Calculated properties

AlGaAs2 (001) [zincblende (100)] deposited on BiOF (001); r2SCAN+rVV10; ideal work of separation (W_sep): 0.443 J m⁻²; minimum distance across the interface d_min: 2.05 angstrom; dipole-induced potential shift at the interface: 1.18 eV
Al (111) deposited on SrIn2P2 (0001); r2SCAN+rVV10 (remark: this method failed a lab check: work of separation); ideal work of separation (W_sep): 1.49 J m⁻²
Mg (0001) deposited on Mo2C (010), lattice match 2; r2SCAN+rVV10; ideal work of separation (W_sep): 2.93 J m⁻²; minimum distance across the interface d_min: 2.19 angstrom; work function difference (film minus the substrate): -0.382 eV
SiGe (110) deposited on SiS2 (100), lattice match 2; r2SCAN+rVV10; ideal work of separation (W_sep): 0.106 J m⁻²; minimum distance across the interface d_min: 2.51 angstrom; dipole-induced potential shift at the interface: 0.782 eV
ScNiBi (110) deposited on KI (110); r2SCAN+rVV10; ideal work of separation (W_sep): 0.43 J m⁻²; minimum distance across the interface d_min: 2.68 angstrom; dipole-induced potential shift at the interface: 1.70 eV
TaGe2 (0001) deposited on Mg4Nb2O9 (0001); r2SCAN+rVV10 (remark: this method failed a lab check: work of separation); ideal work of separation (W_sep): 1.30 J m⁻²
Si (100) deposited on NaAlF4 (010); r2SCAN+rVV10; ideal work of separation (W_sep): 0.15 J m⁻²; minimum distance across the interface d_min: 3.08 angstrom; dipole-induced potential shift at the interface: 0.68 eV
bcc W (111) deposited on hexagonal ZnS (0001)A [4H polytype]; r2SCAN+rVV10 (remark: this method failed a lab check: work of separation); ideal work of separation (W_sep): 2.08 J m⁻²
TiS3 (001) deposited on tetragonal ZrO2 (001); r2SCAN+rVV10; ideal work of separation (W_sep): 0.29 J m⁻²; minimum distance across the interface d_min: 3.08 angstrom; dipole-induced potential shift at the interface: -0.07 eV
Ag (111) deposited on Y3TaO7 (110); r2SCAN+rVV10 (remark: this method failed a lab check: work of separation); ideal work of separation (W_sep): 0.956 J m⁻²
CaHBr (001) deposited on ZnSe (110); r2SCAN+rVV10; ideal work of separation (W_sep): 0.229 J m⁻²; minimum distance across the interface d_min: 3.39 angstrom; dipole-induced potential shift at the interface: -0.188 eV
Co (0001) on BiOCl (001); r2SCAN+rVV10 (remark: this method failed a lab check: a work of adhesion's change between two substrates); separation work: 0.46 J m⁻²; work of adhesion (limited to the metal's work of cohesion): 0.46 J m⁻²; Young–Dupré contact angle: 145 degrees
Pb (110) deposited on Co2MnSn (110); r2SCAN+rVV10; ideal work of separation (W_sep): 1.58 J m⁻²; minimum distance across the interface d_min: 2.65 angstrom; work function difference (film minus the substrate): -0.672 eV
InGaSb2 (100) [zincblende (110)] deposited on c-BN (110); r2SCAN+rVV10; ideal work of separation (W_sep): 0.31 J m⁻²; minimum distance across the interface d_min: 2.85 angstrom; dipole-induced potential shift at the interface: -0.78 eV
Ag (001) on MoC (10−11); r2SCAN+rVV10; separation work: 2.31 J m⁻²; work of adhesion (limited to the metal's work of cohesion): 2.31 J m⁻²; Young–Dupré contact angle: 38.2 degrees; interfacial separation: 2.25 angstrom
Tl (0001) on Ta2O5 (100); r2SCAN+rVV10 (remark: this method failed a lab check: a work of adhesion's change between two substrates); separation work: 0.47 J m⁻²; work of adhesion (limited to the metal's work of cohesion): 0.47 J m⁻²; Young–Dupré contact angle: 89 degrees